DFT results

1. YNi<sub>3</sub>Ge<sub>2</sub> (C2/m): r2SCAN crystal density 7.69 g/cc, signed distance to the hull of all other phases (positive above) -10 meV/atom, energy of cohesion 4.93 eV per atom, electronic DOS g(E<sub>F</sub>) 0.50 per eV per atom
2. ZnSe<sub>2</sub>O<sub>5</sub> (C2/c), (11-1) surface plane, top layer O, then Se: r2SCAN half the trace of the surface stress tensor (tensile positive) 0.4 N/m
3. Rb<sub>3</sub>CuHg<sub>2</sub>Cl<sub>9</sub> (P-3m1): r2SCAN+rVV10 net magnetization 0.00 Bohr magnetons per atom
4. Cs<sub>2</sub>GeSeTe (P2<sub>1</sub>/m): PBEsol (remark: doubtful) static k value 11.0
5. Ca2CrH6 (Fm-3m): r2SCAN Cr 3d electron count per atom (filled states) 5.4, centre of gravity of the occupied Cr 3d states with respect to the Fermi energy -2.62 eV, H 1s electron count per atom (filled states) 1.4, centre of gravity of the occupied H 1s states with respect to the Fermi energy -4.82 eV
6. BeHgTe2 (I-42d, no. 122), V_Be, at the defect's most favorable μ limit: r2SCAN+rVV10 with HSE06 band edges (remark: further charges may be stable) formation energy with the Fermi level at midgap 0.01 eV
7. K4Tb3ErS8 (R-3m): r2SCAN+rVV10 electron band mass 0.59 mₑ
8. Na2CaPbCl6 (R3): r2SCAN+rVV10 shifted to the HSE06 gap E<sub>onset</sub> (direct absorption, α = 1/μm) 5.34 eV, calculated excess of the optical onset over the energy gap 0.01 eV, E<sub>onset</sub> (direct absorption, α = 10/μm) 5.61 eV, direct absorption coefficient at 589 nm 0.00 per μm, ideal PCE at 0.5 μm absorber thickness (direct transitions only) 0.0 %